DFT results

## Ce₄N₂S₃ (C2/m)
r2SCAN results
Ce 5d electron count per atom (filled states): 1.5
occupied Ce 5d band center relative to the Fermi level: -3.64 eV
Ce 4f electron count per atom (filled states): 1.2
occupied Ce 4f band center relative to the Fermi level: -0.55 eV
N 2p electron count per atom (filled states): 3.8
occupied N 2p band center relative to the Fermi level: -2.93 eV

## MgMnRh₄Ga₂ (P4/mmm), (001) face, outermost layer MgGa, subsurface 2 Rh and, on the other side, outermost layer 2 Rh, subsurface MnGa
r2SCAN results
average surface energy: 2.17 J/m2
tensile surface stress averaged over both faces and all in-plane directions: 0.9 N/m

## RbMnSn2Br8 (P-1)
r2SCAN+U+rVV10 results
minimum Mn–Br interatomic distance: 2.55 angstrom
minimum Sn–Br interatomic distance: 2.68 angstrom
minimum Rb–Br interatomic distance: 3.48 angstrom

## Ti₂TaBi (P4/mmm), (110) face, slab thickness = 9.8 Å
HISS results
theoretical band-gap energy: 0.00 eV

## Ni₅Al (C2/m)
r2SCAN results
average volume of nickel atoms by Bader partitioning: 12.0 Å³
average volume of aluminum atoms by Bader partitioning: 4.9 Å³

## KMgAuTe₂ (Cmme)
r2SCAN+rVV10 shifted to the HSE06 gap results
theoretical E_onset − E_g: 0.31 eV
direct-transition absorption onset at α = 10 × 10⁴ cm⁻¹: 3.37 eV
direct absorption coefficient at 589 nm: 0.00 per μm
ideal solar conversion efficiency of a 0.5 micron thick PV cell without phonon-assisted absorption: 4.7 %

## ilmenite-type CaSnO₃
r2SCAN results
heat capacity per unit mass at 300 K: 0.476 J/g·K

## W4IrC3 (P-6m2)
r2SCAN results
calculated density: 17.24 g/cc
formation energy with respect to competing phases: 37 meV atom⁻¹
atomisation energy per atom: 7.90 eV per atom
D(E_F): 0.20 per eV per atom